First-principles data

formula  symmetry  theory  result
Sr4Sb2Te  I-42d  HSE06  computed band gap E$_{g}$ 1.98 eV
Cs4Mg3F10  Cmce  r2SCAN  m$_{e}$* (DOS) 0.49 m_e; conduction band effective density of states N$_{c}$ at 300 K 8.7e+18 cm⁻³; energy of the next conduction band above the lowest one 0.68 eV; effective mass of a hole (m*$_{h}$) 6.7 m_e; density-of-states mass m$_{d}$* for holes 12 m_e; N$_{V}$ (300 K) 1.1e+21 cm⁻³